{"formula": "GaAl3Sb4", "sg": "R3m", "xc": "PBEsol", "unit cell volume (hexagonal axes) [Å³]": 696.6, "number of atoms in the cell": 24}
{"formula": "Nb4NiGa", "sg": "P4/mcc", "xc": "r²SCAN", "unit cell volume [Å³]": 196.2, "number of atoms in the cell": 12}